First-principles data

Within r²SCAN, Ca2ZnP2 [P63/mmc] (remark: has imaginary modes) is found to have a lowest phonon frequency ω_min (imaginary shown as negative) of -18 1/cm, an ω_max of 357 1/cm and a highest zone-centre LO frequency of 357 1/cm.